{"compound": "Y2CS", "space_group": "R-3m, rhombohedral", "system": "point defect Si(C), 1/7 substitution", "method": "DFT (PBEsol)", "density of states within about 0.4 eV of the Fermi level [states/eV per atom]": 0.205}
{"compound": "Ti-Cd-Cu compound Ti6Cd2Cu", "space_group": "Fmmm, orthorhombic", "method": "LDA (VWN)", "density of states within about 0.4 eV of the Fermi level [states/eV per atom]": 0.905}
{"compound": "Zr-Ta-Co-Ni compound Zr7TaCo2Ni2", "space_group": "Cmm2, orthorhombic", "method": "SOGGA11", "density of states within about 0.4 eV of the Fermi level [states/eV per atom]": 1.161}
{"compound": "Nb-Au compound Nb3Au", "space_group": "Pm-3n, cubic", "system": "point defect Ge(Au), 1/8 substitution", "method": "r2SCAN meta-GGA", "density of states within about 0.4 eV of the Fermi level [states/eV per atom]": 1.084}
{"compound": "AlGaPN", "space_group": "I-4m2, tetragonal", "method": "LDA (VWN)", "density of states within about 0.4 eV of the Fermi level [states/eV per atom]": 0.322}
{"compound": "yttrium scandium oxide (Y2Sc6O)", "space_group": "Fm-3m, cubic", "system": "point defect Hf(Y), 1/8 substitution", "method": "r2SCAN meta-GGA", "density of states within about 0.4 eV of the Fermi level [states/eV per atom]": 1.423}
{"compound": "Ni2In3", "space_group": "P-3m1", "method": "rev-vdW-DF2", "density of states within about 0.4 eV of the Fermi level [states/eV per atom]": 0.349}
{"compound": "Mo3Pd13", "space_group": "Amm2", "method": "HISS", "density of states within about 0.4 eV of the Fermi level [states/eV per atom]": 0.503}